Simulation summary

formula & space group & system & method & result \\
\hline
Rh2IrGa3 & P4/mmm & - & r2SCAN & interband ε2 (0.5 eV) 17; interband ε2 (0.75 eV) 19; interband ε2 (1 eV) 23; interband ε2 (1.25 eV) 22; interband ε2 (1.5 eV) 17; interband ε2 (2 eV) 15 \\
Zn4Mg6Ba & P-6m2 & neutral Zn monovacancy (V_Zn) (8-fold site), 33-atom simulation cell, with respect to the elemental phases & r2SCAN & defect formation energy 1.2 eV \\
AgGe3Te4 & Pm & - & r²SCAN+rVV10 & elastic constant (C11) 79.7 GPa; elastic constant (C12) 35.8 GPa; elastic constant (C13) 29.8 GPa; elastic constant (C22) 85.1 GPa; elastic constant (C23) 41.3 GPa; elastic constant (C33) 52.3 GPa \\
Ba2Y3Si2O8F5 & Pba2 & - & r2SCAN & mean Bader charge (Ba) 1.68 e; mean Bader charge (Y) 2.34 e; mean Bader charge (Si) 3.30 e; mean Bader charge (O) -1.60 e; mean Bader charge (F) -0.83 e \\